Simulation summary

r2SCAN gives Pt15MoS16 (C2/m) a volume of the conventional unit cell (Z = 2) of 1111 Å³.

PBEsol gives AgSc2AsSe2 (I-4m2) a cell volume V (Z = 2) of 321.9 Å³.

HSE06 predicts that 4H-Ag (P63/mmc) has a unit cell volume (4 atoms) of 71.02 Å³ and a volume per atom of 17.75 Å³.

rev-vdW-DF2 predicts that SrAg2Te2 (I4/mmm) has a unit cell volume (Z = 2) of 279.5 Å³ and a volume per atom of 27.95 Å³.

HSE06 predicts that Al2Ga3N3As2 (C2) has a unit-cell volume of 293.0 Å³ and a number of formula units Z of 2.

PET-MAD-S 1.6 (machine-learned potential) gives K2PdAgF6 (Fm-3m) a unit cell volume of 632.7 Å³ and a number of atoms in the cell of 40.

r2SCAN gives BaSrGa6Al2 (P4mm) a unit cell volume of 219.9 Å³, a number of formula units Z of 1 and a volume per atom of 21.99 Å³.

r²SCAN+rVV10 gives K2InAlSn4 (Cc) a conventional cell volume of 973.1 Å³ and a number of atoms in the cell of 32.